{"compound": "C15 TaCo2", "space_group": "Fd-3m", "method": "r2SCAN meta-GGA", "net magnetic moment μ [μB per atom]": 1.04}
{"compound": "InAlSb2", "space_group": "R3m", "system": "oxygen atom occupying an antimony lattice site, position 3a, x/a = 0, y/b = 0, z/c = 0.62", "method": "r2SCAN+rVV10 with HSE06 band edges", "zero-phonon energy for electron capture at a centre of charge +1 [eV]": 0.77, "relaxation energy for electron capture in charge state +1 [eV]": 0.13, "mean phonon energy ħω for electron capture at q = +1 [meV]": 25, "lower limit of the Huang-Rhys parameter for electron capture at q = +1": 5.2, "classical barrier for electron capture by multiphonon emission at a center of charge +1 [eV]": 0.83, "emission peak energy for radiative electron capture in charge state +1 [eV]": 0.65}
{"compound": "MnSn(PO4)2", "space_group": "P21/m", "method": "r2SCAN+U", "formation enthalpy [eV/atom]": -2.32}
{"compound": "IrGe(001) grown on BiOBr(001)", "method": "r2SCAN+rVV10", "shortest distance across the interface [Å]": 3.11}
{"compound": "NaTaF6", "space_group": "Fm-3m", "method": "HSE06+BSE", "exciton binding energy (lowest direct state) [eV]": 4.619, "energy of the lowest optically active exciton [eV]": 4.788, "real part of the complex refractive index at 589 nm with excitonic effects": 1.446}
{"compound": "Cd4ZnTe5", "space_group": "R3m", "system": "tellurium self-interstitial, defect formation energy minimized over growth conditions", "method": "r2SCAN+rVV10 with HSE06 band edges", "formation energy at the VBM for charge state +2 [eV]": 1.26, "formation energy at the VBM for charge state +1 [eV]": 1.02, "formation energy at the VBM for charge state 0 [eV]": 1.49, "formation energy at the VBM for charge state -2 [eV]": 4.65}
{"compound": "Ti2V2Mo3", "space_group": "R-3m", "method": "r2SCAN meta-GGA", "d ln M/d ln V": 3.32, "bulk modulus of elasticity [GPa]": 175}
{"compound": "Sr3Zn2Ge3", "space_group": "Cmcm", "method": "r2SCAN meta-GGA", "electronic DOS at the Fermi energy [per eV per atom]": 0.042}